Simulation summary

When IrPdSb in P4/nmm is calculated with DFT (r2SCAN), the unit-cell volume is 107.3 Å³ and the number of formula units Z is 2. We ran hybrid DFT (HSE06) on CaRuPtSi2 in I-4m2 and found that its cell volume V is 167.3 Å³ and its number of formula units Z is 2. When Y2SiS in P4/mmm is calculated with TM, the conventional cell volume is 90.38 Å³ and the number of atoms in the cell is 4. We ran DFT (PBE) on scheelite-type PWO in I41/a and found that its unit cell volume (24 atoms) is 381.1 Å³. We ran DFT (PBEsol) on Ge2Sb2S5 in Cm and found that its volume of the unit cell is 406.2 Å³, its number of formula units Z is 2 and its volume per atom is 22.57 Å³. We ran DFT (r2SCAN) on CsH2AsO4 in Fdd2 and found that its unit cell volume is 1020 Å³, its number of formula units Z is 8 and its volume per atom is 15.93 Å³. We ran r2SCAN+rVV10 on RbHgCl2 in Cmmm and found that its conventional cell volume (Z = 4) is 589.6 Å³ and its volume per atom is 36.85 Å³. When tetragonal zirconium oxysulfide is calculated with MACE-MPA-0 (machine-learned potential), the volume of the unit cell is 83.56 Å³ and the number of formula units Z is 2. When cubic perovskite ScRh3B is calculated with DFT (r2SCAN), the volume of the unit cell is 68.49 Å³ and the number of atoms in the cell is 5. We ran DFT (PBE) on SRO in Cmcm and found that its unit cell volume is 247.6 Å³ and its number of formula units Z is 4. When AgHg5Cu in I4mm is calculated with hybrid DFT (HSE06), the cell volume is 290.9 Å³ and the number of formula units Z is 2. We ran DFT (r2SCAN) on MgFeAlTe4 in P3m1 and found that its unit cell volume is 218.8 Å³ and its number of atoms in the cell is 7.